Simulation summary

At the r²SCAN+DMFT at 600 K with a fixed double counting level, MgFe2 (Fd-3m) (double counting: fixed, bands: r2scan, kelvin: 600, wavelength: 5000) shows a paramagnetic gap from the DMFT optics calculation of 0.0 eV, a DMFT-calculated reflectivity R at λ = 5000 nm of 86 %, a DMFT-calculated linear absorption coefficient for 5000 nm light of 32.3 per μm, a DMFT optical conductivity integrated up to 0.5 eV, normalized to the band-structure value of 92 %, an α_sol (flat surface, DMFT) of 34.3 % and a T_vis of a 10 nm metal film from DMFT of 25 %.

At the r²SCAN+DMFT at 600 K with no U on the anions level, NaMn2Te3 (P-3m1) (double counting: following, bands: r2scan, kelvin: 600, wavelength: 5000) shows a paramagnetic gap from the DMFT optics calculation of 0.0 eV, a DMFT-calculated reflectivity R at λ = 5000 nm of 74 %, a DMFT-calculated linear absorption coefficient for 5000 nm light of 17.6 per μm, a DMFT optical conductivity integrated up to 0.5 eV, normalized to the band-structure value of 83 %, a DMFT solar absorptance of a flat metal surface of 73 % and a T_vis of a 10 nm metal film from DMFT of 66 %.